Calculated properties

r²SCAN+rVV10 shifted to the HSE06 gap predicts that Ba5Bi2OS (P4/mmm) has a refractive index perpendicular to the c axis at 589 nm of 3.21 and a nc(589 nm) of 3.54.
r²SCAN + spin-orbit coupling predicts that p-type carriers in Cd3BeS4 (I-42m) has a thermoelectric power (TEP) at 600 K with doping of 1e+18 per cubic centimetre of 701 μV K⁻¹, a thermoelectric power (TEP) at 600 K with doping of 1e+19 per cubic centimetre of 504 μV K⁻¹, a thermoelectric power (TEP) at 600 K with doping of 1e+20 per cubic centimetre of 312 μV K⁻¹ and a thermoelectric power (TEP) at 600 K with doping of 1e+21 per cubic centimetre of 148 μV K⁻¹.
SevenNet-l3i5 (machine-learned potential) gives Pd2AgSn6 (C2/m) a mean atomic volume of 23.5 Å3/atom.
r²SCAN predicts that Rh2SnP (P21/c) has an average atomic basin volume of rhodium from Bader analysis of 16.1 Å^3, an average atomic basin volume of tin from Bader analysis of 17.7 Å^3 and an average atomic basin volume of phosphorus from Bader analysis of 13.7 Å^3.
HSE06 gives the point defect C_{Sb} in Ca6Sb2AsP (P21/c) a (+3/+2) defect level above the top of the valence band of 0.19 eV, a (+3/+2) defect level below the bottom of the conduction band of 1.51 eV, an acceptor ionization energy (0/-1) of 1.01 eV and a (0/-1) defect level below the bottom of the conduction band of 0.68 eV.
r²SCAN+rVV10 gives SnMo2S8 (C2/m) a density ρ of 3.966 g/cm^3, a mean distance to the closest neighbouring atom of 2.265 Å, an a of 10.36 Å, a b lattice parameter of 7.218 Å, a lattice constant c of 6.577 Å and an angle β between the conventional lattice vectors a and c of 105.0 degrees.
HSE06 predicts that the point defect Ti_{Al} in melt-quenched amorphous AlN (site average) (remark: this method failed its lab check in oxides; a learned potential made the glass; only 2 of 6 sites gave a value) has an Anderson effective correlation energy U for the 0 charge state of 1.16 eV.
r²SCAN predicts that Cu2Cr3TaS8 (Pmna) has a Vzz at the Cu nucleus of -1.85 ×10²¹ V/m², a ηQ(Cu) of 0.19, a magnitude of e²qQ/h at the Cu site of 9.84 MHz, a highest Cu NQR frequency of 4.95 MHz, a Vzz at the Ta nucleus of -2.92 ×10²¹ V/m² and a ηQ(Ta) of 0.87.
r²SCAN+rVV10 gives C4H16Cl6N2Ti (Pnnm) an electron occupation of the 2p subshell per nitrogen atom of 3.5, a mean energy of the filled nitrogen 2p states measured from the valence band edge of -6.96 eV, an electron occupation of the 1s subshell per hydrogen atom of 0.6, a mean energy of the filled hydrogen 1s states measured from the valence band edge of -5.17 eV, an electron occupation of the 3d subshell per titanium atom of 2.2 and a mean energy of the filled titanium 3d states measured from the valence band edge of -2.31 eV.
r²SCAN gives Sr2Pd6As3 (P-62m) a color coordinate L* of 77, an a* value of 2, a CIE b* of 0.00 and a C* of 2.
r²SCAN gives Y4NiS3 (R-3m) a density ρ of 4.92 g/cm^3, an E_hull (compound itself excluded from the hull) of 59 meV/atom, a cohesive energy per atom of 5.50 eV/atom and a total DOS at the Fermi energy of 0.51 per eV per atom.
r²SCAN+rVV10 predicts that a film of Ag(111) (Fm-3m) on Ti(0001) (P63/mmc), coincidence cell 2 has a work of separation per unit area of 3.07 J/m², a minimum interfacial distance of 2.62 Å and a contact potential difference Φ(film) − Φ(substrate) of -0.240 eV.